DFT results

Q: What does HSE06 give for NbIr2Co (Amm2)?
A: The volume of the conventional unit cell (Z = 4) is 220.9 Å³.

Task: estimate the PBEsol result for Ti6GaSi (Pm-3).
Answer: unit cell volume (Z = 1) 123.0 Å³

Q: What does HSE06 give for CsMg2I5 (C2)?
A: The volume of the unit cell is 776.9 Å³, the number of atoms in the cell is 16 and the volume per atom is 48.56 Å³.

Task: estimate the r²SCAN0 result for Pb7O4(BO3)Br3 (C2/c).
Answer: unit cell volume (Z = 8) 3105 Å³ and volume per atom 21.56 Å³

Q: What does r2SCAN give for MgCd2HgS4 (Pm)?
A: The unit cell volume is 198.7 Å³ and the number of formula units Z is 1.

Q: What does LDA give for Sc5InN6 (C2/m)?
A: The cell volume V is 267.9 Å³, the number of formula units Z is 2 and the volume per atom is 11.16 Å³.

Q: What does N12 give for MoAs (molybdenum monoarsenide) (P-6m2)?
A: The unit-cell volume (2 atoms) is 30.82 Å³ and the volume per atom is 15.41 Å³.

Task: estimate the r²SCAN+rVV10 result for Ga5AlSb6 (P3m1).
Answer: volume of the unit cell (12 atoms) 342.7 Å³

Task: estimate the PBE result for ordered PbS0.8Se0.2 (C2/m).
Answer: unit cell volume (20 atoms) 552.5 Å³

Q: What does PET-OMAD-S (machine-learned potential) give for CuHfTiBi3 (Pmm2)?
A: The unit cell volume is 132.1 Å³ and the number of formula units Z is 1.

Task: estimate the PET-OMat-S (machine-learned potential) result for IrPt (Pm-3m).
Answer: cell volume (Z = 1) 30.76 Å³

Q: What does HSE06 give for FeP (C2/m)?
A: The unit cell volume is 88.36 Å³, the number of formula units Z is 4 and the volume per atom is 11.04 Å³.

Task: estimate the rVV10 result for SO2 (sulfur dioxide) (P1) (remark: doubtful: two programs disagree under rVV10).
Answer: unit cell volume (Z = 2) 105.8 Å³

Task: estimate the r²SCAN+U result for TiNb2O5 (P-1).
Answer: cell volume 401.3 Å³ and number of atoms in the cell 32

Task: estimate the PET-OMat (a learned potential that was trained on PBE), at its own relaxed structure and not DFT's result for V5Ge3 (I4/mcm).
Answer: unit cell volume 446.1 Å³ and number of formula units Z 4

Task: estimate the r2SCAN result for InGa3Sb3As (Pmm2).
Answer: conventional cell volume 229.6 Å³ and number of formula units Z 1